Simulation summary

Calculations on tetragonal Sc4AsS3 [I4/mmm] with r²SCAN yield a net moment of 0.00 μB/atom. Calculations on hexagonal NbVN2 [P-6m2] with PBEsol yield an energy of formation of -1.28 eV/atom.